At the r2SCAN with HSE06 band edges level, F on O's site in Bi3ScO6 (R-3) (site 18f at 0.02 0.17 0.88) (remark: further charges may be stable) shows an ε(+/-) − E_v of 2.76 eV and an E_c − ε(+/-) of 0.70 eV.